C15b Ni₅Zr by LAK => unit cell volume (Z = 4) 311.5 Å³
Cu₂BaO₂ in I4₁/amd by HSE06 hybrid DFT => unit cell volume (20 atoms) 333.2 Å³
YSi₂ in I4/mmm by DFT (PBE) => unit cell volume 130.4 Å³, number of formula units Z 2
Zr4Hf3N7 in C2/m by r2SCAN meta-GGA => unit-cell volume (Z = 2) 331.0 Å³, volume per atom 11.82 Å³
Al₆GaInCo₈ in Fmmm by PET-OMat-S (machine-learned potential) => cell volume V 776.6 Å³, number of formula units Z 4
CaSrMgMoO6 in F-43m by PET-MAD-S 1.6 (machine-learned potential) => volume of the conventional unit cell 481.0 Å³, number of atoms in the cell 40
wurtzite MgTe in P6₃mc by r2SCAN meta-GGA => unit-cell volume (Z = 2) 135.3 Å³
SrLaNi4P4 in Cmmm by r2SCAN meta-GGA => unit cell volume (Z = 2) 327.6 Å³
2H-CdI₂ by r²SCAN+rVV10 => unit cell volume 108.1 Å³, number of atoms in the cell 3
PuNa₃Br₇ in Cm by r²SCAN+U => volume of the unit cell (Z = 2) 787.4 Å³, volume per atom 35.79 Å³
W₃MoS₇Te in P3m1 by r²SCAN+D3(BJ) => volume of the unit cell 224.9 Å³, number of formula units Z 1, volume per atom 18.74 Å³
Zr2CN in R-3m by RPBE => volume of the unit cell (hexagonal axes, 12 atoms) 153.6 Å³, volume per atom 12.80 Å³